DFT results

PdPt2CoSc4 in R-3m, no. 166 by MACE-MPA-0 (machine-learned potential) → modulus of rigidity (Hill average) 42.18 GPa, polycrystalline Young's modulus (Hill) 113.5 GPa, stiffness matrix element C11 181.5 GPa, stiffness matrix element C12 97.83 GPa, stiffness matrix element C13 87.92 GPa, stiffness matrix element C33 191.6 GPa
Cu2PdFe in P4mm, no. 99 by r²SCAN → lowest optical phonon frequency at Γ (imaginary shown as negative) 115.5 cm⁻¹